Simulation summary

ordered In₀.₂₅Ga₀.₇₅As (Pm)
functional: SevenNet-0+D3(BJ) (machine-learned potential)
unit-cell volume (8 atoms): 193.9 Å³

CuBe2GaTe4 (I-42m)
functional: r2SCAN
unit-cell volume: 398.9 Å³
number of atoms in the cell: 16
volume per atom: 24.93 Å³